Computed values

With PET-OMAD-S (machine-learned potential), we obtain for PtSe (Fm-3m) a unit cell volume (Z = 4) of 141.5 Å³.
With DFT (r2SCAN), we obtain for half-Heusler TaFeSb a unit cell volume of 206.9 Å³ and a number of formula units Z of 4.
Calculations on Mg3SeS2 (Cc) with DFT (r2SCAN) yield a unit cell volume of 569.3 Å³, a number of atoms in the cell of 24 and a volume per atom of 23.72 Å³.
With DFT (r2SCAN), we obtain for Cs3OsH7 (Fmm2) a unit cell volume of 781.9 Å³ and a number of atoms in the cell of 44.
With SevenNet-0 (machine-learned potential), we obtain for VFe2Pt3 (P4/mmm) a unit cell volume (Z = 1) of 82.86 Å³.
Calculations on SrRu2S6 (P-31m) with DFT-PBEsol yield a unit cell volume of 166.3 Å³, a number of formula units Z of 1 and a volume per atom of 18.48 Å³.
Calculations on Li4CaB2O6 (Pnnm) with PET-MAD-S 1.6 (machine-learned potential) yield a unit cell volume (Z = 2) of 256.3 Å³.
With DFT-PBEsol, we obtain for TiMoN2 (P-6) a unit cell volume (Z = 3) of 123.8 Å³ and a volume per atom of 10.31 Å³.
Calculations on Zr6WSb2 (P-62m) with OFR2 yield a unit cell volume (Z = 1) of 195.4 Å³.
With DFT-PBEsol, we obtain for YMn2H (C2/m) a unit cell volume of 203.2 Å³ and a number of atoms in the cell of 16.
Calculations on YHf2Zr (Pmm2) with DFT-PBE yield a unit cell volume of 98.31 Å³ and a number of atoms in the cell of 4.
With PET-OMat-S (machine-learned potential), we obtain for Ta2Si3 (C2/m) a unit cell volume (10 atoms) of 152.6 Å³.
Calculations on FeIrMnAl (F-43m) with hybrid DFT (HSE06) (remark: doubtful) yield a unit cell volume (16 atoms) of 224.6 Å³.
Calculations on Li2AcAlTeSe2S (P1) with DFT (r2SCAN) yield a unit cell volume of 197.3 Å³, a number of atoms in the cell of 8 and a volume per atom of 24.66 Å³.
Calculations on ScTi4Ir5 (P4/mmm) with DFT (r2SCAN) yield a unit cell volume (Z = 1) of 152.4 Å³.
Calculations on Sc4TaCd5 (P4/mmm) with DFT (r2SCAN) yield a unit cell volume (Z = 1) of 210.4 Å³.
With DFT (r2SCAN), we obtain for Ge3As2P (C2/m) a unit cell volume (Z = 4) of 584.9 Å³.
With DFT (r2SCAN), we obtain for rock-salt ScSb (Fm-3m) a unit cell volume (8 atoms) of 203.5 Å³.
Calculations on HgZn3Te4 (Cm) with Stillinger-Weber (force field) yield a unit cell volume (16 atoms) of 473.9 Å³ and a volume per atom of 29.62 Å³.
Calculations on La2IrAgIn (P2_1/m) with DFT (r2SCAN) yield a unit cell volume of 264.0 Å³, a number of formula units Z of 2 and a volume per atom of 26.40 Å³.
With PBE+D3, we obtain for BiSbTeSe2 (R3m) a unit cell volume (hexagonal axes) of 434.7 Å³, a number of atoms in the cell of 15 and a volume per atom of 28.98 Å³.
Calculations on GaBAsSb (Pmm2) with PET-MAD-S 1.6 (machine-learned potential) yield a unit cell volume of 81.53 Å³ and a number of atoms in the cell of 4.
Calculations on Mg4VSbAs6 (Cm) with DFT-PBEsol yield a unit cell volume (Z = 2) of 624.7 Å³.
Calculations on CsCaP (P4/nmm) with DFT-PBEsol yield a unit cell volume (6 atoms) of 201.5 Å³.